{"compound": "ZnNiSrBa", "space_group": "R3m", "method": "r2SCAN+rVV10", "relaxation strain of the exfoliated layer [%]": 0.3, "repeat distance per layer in the bulk [angstrom]": 8.18, "shortest interatomic distance between layers [angstrom]": 4.71}